Computed values

C22H15Cl2O6P [P1] | rVV10 | volume of the unit cell (Z = 1): 513.0 Å³ | volume per atom: 11.15 Å³
Y6C2PS3 [C2/m] | r²SCAN | volume of the unit cell (24 atoms): 481.7 Å³ | volume per atom: 20.07 Å³
K4Se3S [P3m1] | r²SCAN | volume of the unit cell: 264.5 Å³ | number of formula units Z: 1 | volume per atom: 33.06 Å³
Ti5Ag4 intermetallic [P3m1] | r²SCAN | volume of the unit cell (Z = 1): 155.8 Å³ | volume per atom: 17.31 Å³